First-principles data

Calculations on electrons in Mg4ZnSe5 (space group R3m) with r2SCAN + SOC yield a S at carrier concentration 1e+18 cm⁻³ and T = 600 K of -392 uV/K, a S at carrier concentration 1e+19 cm⁻³ and T = 600 K of -204 uV/K and a S at carrier concentration 1e+20 cm⁻³ and T = 600 K of -59 uV/K.

With HSE06 + SOC, we obtain for holes in tetragonal KN3 (space group I4/mcm) a S at carrier concentration 1e+18 cm⁻³ and T = 600 K of 714 uV/K, a S at carrier concentration 1e+19 cm⁻³ and T = 600 K of 516 uV/K, a S at carrier concentration 1e+20 cm⁻³ and T = 600 K of 321 uV/K and a S at carrier concentration 1e+21 cm⁻³ and T = 600 K of 148 uV/K.

Calculations on holes in the valence band of Ag<sub>2</sub>HgSiSeS<sub>3</sub> (space group Cm) with HSE06 + SOC yield a S at carrier concentration 1e+18 cm⁻³ and T = 600 K of 658 uV/K, a S at carrier concentration 1e+19 cm⁻³ and T = 600 K of 459 uV/K, a S at carrier concentration 1e+20 cm⁻³ and T = 600 K of 264 uV/K and a S at carrier concentration 1e+21 cm⁻³ and T = 600 K of 100 uV/K.

With HSE06 + SOC, we obtain for holes in the valence band of zirconium(IV) pyrophosphate (ZrP<sub>2</sub>O<sub>7</sub>) (space group Pnnm) a S at carrier concentration 1e+18 cm⁻³ and T = 600 K of 743 uV/K, a S at carrier concentration 1e+19 cm⁻³ and T = 600 K of 545 uV/K, a S at carrier concentration 1e+20 cm⁻³ and T = 600 K of 348 uV/K and a S at carrier concentration 1e+21 cm⁻³ and T = 600 K of 163 uV/K.

Calculations on n-type conduction in TbCu4In (space group F-43m) with DFT-HSE06 yield a S at carrier concentration 1e+18 cm⁻³ and T = 600 K of 18 uV/K, a S at carrier concentration 1e+19 cm⁻³ and T = 600 K of 10 uV/K and a S at carrier concentration 1e+20 cm⁻³ and T = 600 K of -46 uV/K.

Calculations on electrons as charge carriers in Cu<sub>2</sub>ScGaO<sub>4</sub> (space group P-3m1) with HSE06 + SOC yield a S at carrier concentration 1e+18 cm⁻³ and T = 600 K of -495 uV/K, a S at carrier concentration 1e+19 cm⁻³ and T = 600 K of -300 uV/K and a S at carrier concentration 1e+20 cm⁻³ and T = 600 K of -126 uV/K.

With HSE06 + SOC, we obtain for electrons as charge carriers in SrAlGeF (space group P4/nmm) a S at carrier concentration 1e+18 cm⁻³ and T = 600 K of 50 uV/K and a S at carrier concentration 1e+19 cm⁻³ and T = 600 K of 46 uV/K.

Calculations on holes in Ba2DySbO6 (space group Fm-3m) with r2SCAN + SOC yield a S at carrier concentration 1e+18 cm⁻³ and T = 600 K of 817 uV/K, a S at carrier concentration 1e+19 cm⁻³ and T = 600 K of 619 uV/K, a S at carrier concentration 1e+20 cm⁻³ and T = 600 K of 421 uV/K and a S at carrier concentration 1e+21 cm⁻³ and T = 600 K of 224 uV/K.

Calculations on electrons as charge carriers in terbium monophosphide (TbP) (space group Fm-3m) with r2SCAN + SOC (remark: The undoped crystal's own electrons and holes change the coefficient by 10 μV/K or more up to 10²⁰ per cm³ at 300 K, up to 10²⁰ at 600 K and up to 10²¹ at 900 K, and the second set's often at heavier doping and lower temperature too. Those values hang on the overlap, and on giving electrons and holes the same relaxation time. r2SCAN can close a real gap. In the DFT code and without spin-orbit coupling, HSE06 gives these bands no gap) yield a S at carrier concentration 1e+18 cm⁻³ and T = 600 K of -8 uV/K, a S at carrier concentration 1e+19 cm⁻³ and T = 600 K of -9 uV/K, a S at carrier concentration 1e+20 cm⁻³ and T = 600 K of -11 uV/K and a S at carrier concentration 1e+21 cm⁻³ and T = 600 K of -27 uV/K.

Calculations on electrons as charge carriers in SrAgAlF<sub>6</sub> (space group P-31c) with HSE06 + SOC yield a S at carrier concentration 1e+18 cm⁻³ and T = 600 K of -514 uV/K, a S at carrier concentration 1e+19 cm⁻³ and T = 600 K of -317 uV/K and a S at carrier concentration 1e+20 cm⁻³ and T = 600 K of -141 uV/K.

Calculations on holes in the valence band of CuScW<sub>2</sub>O<sub>8</sub> (space group P-1) with HSE06 + SOC yield a S at carrier concentration 1e+18 cm⁻³ and T = 600 K of 732 uV/K, a S at carrier concentration 1e+19 cm⁻³ and T = 600 K of 533 uV/K, a S at carrier concentration 1e+20 cm⁻³ and T = 600 K of 337 uV/K and a S at carrier concentration 1e+21 cm⁻³ and T = 600 K of 155 uV/K.

With r2SCAN + SOC, we obtain for holes in the valence band of GaNbF<sub>6</sub> (space group R-3) a S at carrier concentration 1e+18 cm⁻³ and T = 600 K of 756 uV/K, a S at carrier concentration 1e+19 cm⁻³ and T = 600 K of 557 uV/K, a S at carrier concentration 1e+20 cm⁻³ and T = 600 K of 360 uV/K and a S at carrier concentration 1e+21 cm⁻³ and T = 600 K of 171 uV/K.